monoclinic indium orthoniobate (InNbO4) (C2/m, monoclinic); r2SCAN; ρ: 5.264 g/cm³; mean nearest-neighbour distance: 1.940 Å; unit cell dimension a: 13.25 Å; b lattice parameter: 3.890 Å; cell parameter along the c axis: 6.967 Å; interaxial angle β in the conventional cell: 107.3 degrees
rhombohedral Ta4Nb3 intermetallic (R-3m, rhombohedral); r2SCAN+D4; ρ: 13.25 g/cm³; energy relative to competing phases: 8 meV atom⁻¹; DOS at EF: 1.26 per eV per atom
tetragonal barium yttrium scandium sulfide BaY2Sc29S32 (P4/mmm, tetragonal); r2SCAN; ρ: 3.74 g/cm³; energy relative to competing phases: 54 meV atom⁻¹; crystal binding energy relative to isolated atoms: 5.55 eV per atom; DOS at EF: 0.51 per eV per atom
cubic BaRb2GeTe4 (P213, cubic); r2SCAN+rVV10; ρ: 4.59 g/cm³; energy relative to competing phases: 54 meV atom⁻¹; crystal binding energy relative to isolated atoms: 3.30 eV per atom
orthorhombic zinc vanadium oxide ZnV3O8 (Iba2, orthorhombic); r2SCAN+U; ρ: 3.89 g/cm³; energy relative to competing phases: -1 meV atom⁻¹
Tl2Te5O13 (P-1); r2SCAN+rVV10; ρ: 6.99 g/cm³; energy relative to competing phases: 28 meV atom⁻¹; crystal binding energy relative to isolated atoms: 3.77 eV per atom
orthorhombic strontium zinc arsenide SrZn2As2 (Pnma, orthorhombic); r2SCAN+rVV10; ρ: 5.65 g/cm³; energy relative to competing phases: 25 meV atom⁻¹; crystal binding energy relative to isolated atoms: 3.07 eV per atom
orthorhombic chromium cobalt phosphide CrCoP (Pnma, orthorhombic); r2SCAN; ρ: 6.35 g/cm³; crystal binding energy relative to isolated atoms: 4.11 eV per atom; DOS at EF: 0.448 per eV per atom
monoclinic UK2TeO7 (P21/c, monoclinic); r2SCAN+rVV10; ρ: 5.47 g/cm³; energy relative to competing phases: -52 meV atom⁻¹; crystal binding energy relative to isolated atoms: 5.07 eV per atom
tetragonal Bi15Po2O16Cl15 (P4mm, tetragonal); r2SCAN+rVV10; ρ: 7.85 g/cm³; energy relative to competing phases: 37 meV atom⁻¹; crystal binding energy relative to isolated atoms: 3.67 eV per atom
TiMnH (Pmma); r2SCAN; ρ: 5.55 g/cm³; crystal binding energy relative to isolated atoms: 3.66 eV per atom; DOS at EF: 0.61 per eV per atom
melt-quenched amorphous Te45Ge40Se15; r2SCAN+rVV10 (remark: a learned potential made the glass); mass density: 5.230 g/cm³; elastic modulus: 23.386 GPa; ⟨CN⟩: 2.783; average bond distance: 2.618 Å; formation energy: -0.002 eV per atom